Bi₂Ba (P2₁/m) / r²SCAN+rVV10 / unit cell volume (6 atoms): 224.3 Å³
Ga₂InSc₂N₅ (C2/m) / HISS / unit cell volume (20 atoms): 212.7 Å³
Ni₄Zr₂HfAs₄ (Pm) / SevenNet-l3i5 (machine-learned potential) / unit cell volume: 179.9 Å³ / number of formula units Z: 1
Ga₂In₅As₃Sb₄ (R3m) / PBEsol / unit cell volume (hexagonal axes): 1267 Å³ / number of formula units Z: 3